DFT results

Crystal, Symmetry, System, Theory, Remark, Result
rutile HfO2, P42/mnm, -, r2SCAN, -, magnetic moment per atom 0.00 μB/atom
Sn9Si, I-4, -, r2SCAN, -, DOS near EF (about ±0.4 eV) 0.041 states/eV per atom; highest zone-center phonon frequency of the computed cell 317.2 1/cm
rock-salt europium selenide, -, 151Eu Mössbauer effect, r²SCAN+rVV10, -, δ(Eu) relative to EuF3 -11.1 mm/s; Eu quadrupole coupling constant 0.00 mm/s
"amorphous Al–Si–O (29.4 at.% Al, 8.8 at.% Si and 61.8 at.% O)", -, -, r²SCAN+rVV10, a learned potential made the glass, harmonic specific heat at 100 K 0.226 kJ/(kg K); harmonic specific heat at 150 K 0.396 kJ/(kg K); harmonic specific heat at 200 K 0.547 kJ/(kg K); harmonic specific heat at 250 K 0.672 kJ/(kg K); harmonic specific heat at 300 K 0.773 kJ/(kg K); harmonic specific heat at 400 K 0.915 kJ/(kg K)
Y2ScN3, P-3m1, Mn_Sc, r²SCAN with HSE06 band edges, further charges may be stable, number of unpaired electrons in the +1 charge state 3; number of unpaired electrons in the 0 charge state 4
Co4Ga3Ge, R3, -, optPBE-vdW, -, theoretical band gap Eg 0.00 eV
TiMoSSe3, P3m1, +1.6% (0001) biaxial strain, r²SCAN+D3(BJ), -, lowest ω_opt(Γ) (< 0 if imaginary) 25.47 1/cm
CaFeF6, R-3, -, SOGGA11, -, spin polarization near the Fermi level -100 %; highest spin moment of any atom 1.699 μ_B